First-principles data

1. Sr-122 (space group I4/mmm, #139): r²SCAN TN 264 K, mean-field transition temperature TMF 446 K, TCW -892 K, magnon energy bandwidth 332 meV, spin-wave velocity along the fastest direction 93 km/s, min. magnon speed 36 km/s [measured: Néel temperature 205 K (polycrystal, simultaneous with structural transition, neutron diffraction)]
2. Sc2Hf3Fe2 (space group C2/m, #12): r²SCAN TN 306 K, mean-field transition temperature TMF 427 K, magnon energy bandwidth 227 meV
3. C10H10Br4MnN2 (space group C2/c, #15): r²SCAN+rVV10 TN 0.88 K, mean-field transition temperature TMF 2.6 K, TCW -3.9 K, magnon energy bandwidth 0.22 meV, spin-wave velocity along the fastest direction 0.13 km/s, min. magnon speed 0.05 km/s
4. YCoGa (space group C2/m, #12): r²SCAN TN 216 K, mean-field transition temperature TMF 775 K, TCW 686 K, magnon energy bandwidth 1000 meV